r2SCAN+rVV10 gives YBC in No. 63 a volume of the unit cell of 154.9 Å³, a number of formula units Z of 4 and a volume per atom of 12.91 Å³.

DFT (PBEsol) predicts that La4Au3Pb in No. 25 has a volume of the unit cell (8 atoms) of 224.8 Å³ and a volume per atom of 28.10 Å³.

DFT (r2SCAN) predicts that Sc5Co in No. 63 has a volume of the unit cell (24 atoms) of 533.0 Å³.

DFT (PBEsol) gives Hf2NbCN2 in I4mm a volume of the unit cell (Z = 2) of 135.9 Å³.

MACE-MPA-0 (machine-learned potential) predicts that ordered CdSn0.5Si0.5Bi2 in No. 82 has a volume of the unit cell (16 atoms) of 590.8 Å³.

r2SCAN+rVV10 predicts that Zn2HfS4 in No. 164 has a volume of the unit cell (Z = 1) of 149.2 Å³.

DFT (PBE) predicts that Ca2La3Al2Si8 in No. 71 has a volume of the unit cell (30 atoms) of 681.9 Å³.

DFT (PBEsol) gives ordered Sn0.5Ge1.5Pb in No. 119 a volume of the unit cell of 366.7 Å³, a number of atoms in the cell of 12 and a volume per atom of 30.55 Å³.

DFT (r2SCAN) gives BaPbAl4O8 in No. 6 a volume of the unit cell of 204.0 Å³, a number of atoms in the cell of 14 and a volume per atom of 14.57 Å³.

SevenNet-l3i5+D3(BJ) (machine-learned potential) predicts that Sr2HfZrO6 in No. 123 has a volume of the unit cell of 142.6 Å³, a number of formula units Z of 1 and a volume per atom of 14.26 Å³.

r2SCAN+rVV10 predicts that NaBa7N2 in P-6m2 has a volume of the unit cell (10 atoms) of 454.3 Å³.

r2SCAN+D3(BJ)-ATM gives In3Al2Sb5 in No. 44 a volume of the unit cell of 646.4 Å³, a number of formula units Z of 2 and a volume per atom of 32.32 Å³.

PET-OMat-S (machine-learned potential) gives Bi4P3Se in Pm a volume of the unit cell of 217.6 Å³ and a number of atoms in the cell of 8.

MEAM (force field) gives Cr2Co5Ni in No. 139 a volume of the unit cell (Z = 2) of 177.6 Å³.

rev-vdW-DF2 gives orthorhombic TlF in No. 57 a volume of the unit cell of 175.6 Å³ and a number of atoms in the cell of 8.

rev-vdW-DF2 gives CoPSe3 in No. 148 a volume of the unit cell (hexagonal axes, 30 atoms) of 594.5 Å³.

WC predicts that SrPbSO6 in No. 149 has a volume of the unit cell (Z = 1) of 122.6 Å³.

MACE-MPA-0 (machine-learned potential) predicts that Zr3VC2N2 in C2/m has a volume of the unit cell (16 atoms) of 186.0 Å³ and a volume per atom of 11.62 Å³.

rVV10 predicts that ordered P2Se0.5S0.5 in No. 2 has a volume of the unit cell (12 atoms) of 281.2 Å³.

optPBE-vdW gives BaSe2O6 in No. 146 a volume of the unit cell (hexagonal axes, Z = 3) of 646.2 Å³.

DFT (PBEsol) predicts that Zr4TiNbN6 in No. 156 has a volume of the unit cell of 133.8 Å³ and a number of atoms in the cell of 12.

DFT (PBE) gives D019 Mg3Cd a volume of the unit cell of 174.8 Å³ and a number of formula units Z of 2.

r2SCAN+rVV10 gives Cs2SiP2 in No. 72 a volume of the unit cell of 647.0 Å³ and a number of formula units Z of 4.

optB86b-vdW predicts that BiSn7F32 in No. 123 has a volume of the unit cell of 546.8 Å³ and a number of formula units Z of 1.